First-principles data

[r²SCAN] Ga8Ni4Ca in No. 139: volume of the conventional unit cell = 369.7 Å³, number of formula units Z = 2
[GGA-PBEsol] Sr2BaS3 in No. 71: volume of the conventional unit cell = 340.7 Å³, number of formula units Z = 2
[PET-OMAD-S (machine-learned potential)] MoP in P-6m2: volume of the conventional unit cell (Z = 1) = 28.15 Å³
[HSE] ZnMgCd6S6Se2 in No. 42: volume of the conventional unit cell = 1613 Å³, number of formula units Z = 4, volume per atom = 25.20 Å³
[HSE] MgCd2Te3 in Imm2: volume of the conventional unit cell = 417.7 Å³, number of formula units Z = 2
[vdW-DF-cx] ZnCu in No. 166: volume of the conventional unit cell (hexagonal axes) = 74.80 Å³, number of formula units Z = 3, volume per atom = 12.47 Å³
[r²SCAN] ThNi2Si in Cmcm: volume of the conventional unit cell (16 atoms) = 265.9 Å³
[GGA-PBE] SnTiBa2O6 in No. 123: volume of the conventional unit cell (Z = 1) = 138.9 Å³
[TPSS] ordered MgIn0.75Ga0.25 in No. 123: volume of the conventional unit cell = 175.5 Å³, number of atoms in the cell = 8
[vdW-DF2] LaRh5 in P6/mmm: volume of the conventional unit cell (6 atoms) = 116.3 Å³
[GGA-PBEsol] RuCo3Si8 in Cmmm: volume of the conventional unit cell (24 atoms) = 315.7 Å³
[r²SCAN] MnFe in P4/mmm: volume of the conventional unit cell (2 atoms) = 26.08 Å³
[BLYP] ScLaF6 in No. 225: volume of the conventional unit cell = 688.0 Å³, number of atoms in the cell = 32
[r²SCAN] RuZr26Hf27N54 in No. 2: volume of the conventional unit cell (108 atoms) = 1274 Å³
[GGA-PBEsol] WAg in No. 221: volume of the conventional unit cell (2 atoms) = 32.04 Å³
[MACE-MPA-0 (machine-learned potential)] AgSbS2 in C2/c: volume of the conventional unit cell = 364.5 Å³, number of atoms in the cell = 16, volume per atom = 22.78 Å³